Calculated properties

At the r2SCAN meta-GGA level, Sn2SiGeO8 (I-4m2) shows a softest optical mode frequency at q = 0 (negative if unstable) of 114.8 1/cm. According to r2SCAN meta-GGA, KVO2(SO4)·H2O (P212121, no. 19) has a V quadrupolar coupling constant CQ (absolute value) of 5.09 MHz, a highest NQR transition frequency for V of 1.06 MHz, a Vzz(S) of 2.98 ×10²¹ V/m², a η of the EFG at S of 0.98, a S quadrupolar coupling constant CQ (absolute value) of 5.00 MHz and a highest NQR transition frequency for S of 2.87 MHz. According to r2SCAN meta-GGA, MnNi2Pt8 (C2/m) has a ρ of 18 g/cm³. At the strained cells' levels (r²SCAN, without spin-orbit coupling) level, HgSr2As2 (Cmc21, no. 36) shows a DP constant for holes of 2.1 eV. According to rVV10, HfSeHI (Cm, no. 8) has a volume of 21.1 Å³ per atom. At the r2SCAN meta-GGA level, Ca3BCNBr2 (Pnma, no. 62) shows a splitting of the top two valence bands of 0.00 eV. At the r²SCAN+rVV10 with HSE06 band edges level, F on S's site in GeSeS (P21/c) (in the growth that favours it most) shows a formation energy at the VBM for charge state +1 of -0.08 eV, a formation energy at the VBM for charge state 0 of 1.30 eV, a formation energy at the VBM for charge state -1 of 2.98 eV, a formation energy at the VBM for charge state -2 of 5.65 eV and a formation energy at the VBM for charge state -3 of 8.42 eV. At the WC level, TiTa4Mo (C2/m) shows a DOS within ~0.2 eV of EF of 1.338 states/eV per atom.